DFT results

Task: estimate the PET-OMAD-S (machine-learned potential) result for AlB4N3P2 (R3m) (-2% biaxial strain in the (0001) plane).
Answer: strain energy Es 11.49 meV per atom and average in-plane normal stress (+ tensile, − compressive) -10.45 GPa

Q: What does PET-OMat-S+D3(BJ) (machine-learned potential) give for Mg2Cd3S3Te2 (R3m) (-1.6% uniaxial strain along [11-20])?
A: The strain energy Es is 0.956 meV per atom and the uniaxial stress (tension positive) is -0.678 GPa.

Task: estimate the SCAN result for Fe4HfSi3 (P4/mmm) (-3% biaxial strain in the (001) plane).
Answer: strain energy Es 37.49 meV per atom and average in-plane normal stress (+ tensile, − compressive) -16.66 GPa

Q: What does PET-OMAD-S (machine-learned potential) give for Ni2B (dinickel boride) (I4/mcm) (+1% uniaxial strain along [001])?
A: The strain energy Es is 0.696 meV per atom and the uniaxial stress (tension positive) is 2.631 GPa.

Q: What does DFT-LDA give for Cd4S2SeTe (P3m1) (-3% uniaxial strain along [0001], other dimensions held)?
A: The strain energy Es is 6.989 meV per atom and the uniaxial stress (tension positive) is -2.734 GPa.

Q: What does DFT (PBEsol) give for layered lithium niobite (-2% biaxial strain in the (10-10) plane)?
A: The strain energy Es is 8.996 meV per atom and the average in-plane normal stress (+ tensile, − compressive) is -7.969 GPa.

Task: estimate the PBEsol+D3(BJ)-ATM result for K4WO5 (I4) (+2% biaxial strain in the (110) plane, other dimensions held).
Answer: strain energy Es 3.533 meV per atom and average in-plane normal stress (+ tensile, − compressive) 1.614 GPa

Task: estimate the PET-OMat-S (machine-learned potential) result for LaCoIn5 (P4/mmm) (+1.5% shear strain between [100] and [001]).
Answer: strain energy Es 0.556 meV per atom and τ 0.496 GPa